{"formula": "non-crystalline IGZO (Ga:In:Zn = 41:32:27)", "xc": "r²SCAN+rVV10", "remark": "a learned potential made the glass; this method failed its lab check; its conductivities tend to be low", "harmonic Allen-Feldman heat conductivity at room temperature [W/m·K]": 0.753, "α(300 K) [mm²/s]": 0.298}